DFT results

Calculations on ordered In0.5Ga0.5N in P3m1 with DFT (PBE) yield a lowest zone-centre optic mode frequency (negative when imaginary) of 105.5 1/cm.
With PET-MAD-S 1.6 (machine-learned potential), we obtain for WIr2Al in P4/mmm a lowest zone-centre optic mode frequency (negative when imaginary) of 99.15 1/cm.
With PET-OMAD-S (machine-learned potential), we obtain for α-quartz SiO2 in P3121 a lowest zone-centre optic mode frequency (negative when imaginary) of 121.0 1/cm.
With r2SCAN meta-GGA, we obtain for Ru2RhAg in P3m1 a lowest zone-centre optic mode frequency (negative when imaginary) of 60.01 1/cm.
With PET-OMAD-S (machine-learned potential), we obtain for L12 YPt3 (biaxially strained by +2% in the (001) plane, cell otherwise fixed) a lowest zone-centre optic mode frequency (negative when imaginary) of 105.8 1/cm.
Calculations on β-tin in I41/amd (biaxial ε∥ = -1.6%, (001) plane) with DFT (PBEsol) yield a lowest zone-centre optic mode frequency (negative when imaginary) of 48.04 1/cm.
Calculations on rock-salt ScN in Fm-3m (+0.75% biaxial strain in the (001) plane) with DFT (PBEsol) yield a lowest zone-centre optic mode frequency (negative when imaginary) of 278.0 1/cm.
Calculations on Ru2PtNi in P-6m2 with PET-OMAD-S (machine-learned potential) yield a lowest zone-centre optic mode frequency (negative when imaginary) of 101.5 1/cm.
Calculations on Mg2AgCd in Fm-3m (at 2 GPa) with WC yield a lowest zone-centre optic mode frequency (negative when imaginary) of 92.45 1/cm.
With PET-OMat-S (machine-learned potential), we obtain for SrSn2P2 in P-3m1 a lowest zone-centre optic mode frequency (negative when imaginary) of 73.57 1/cm.
Calculations on Al3PSb2 in I-4m2 with DFT (PBEsol) yield a lowest zone-centre optic mode frequency (negative when imaginary) of 57.46 1/cm, a lattice thermal conductivity at 300 K, averaged over x, y and z of 22.01 W/(m K), a phonon thermal conductivity perpendicular to the c-axis at 300 K of 25.04 W/(m K) and an average lattice thermal conductivity of the isotopically pure crystal at 300 K of 22.31 W/(m K).
Calculations on TiAgCuAl in P4mm with SevenNet-0 (machine-learned potential) (remark: doubtful: it relaxed to a cell whose proportions differ from the given one's by over 8%) yield a lowest zone-centre optic mode frequency (negative when imaginary) of 124.2 1/cm.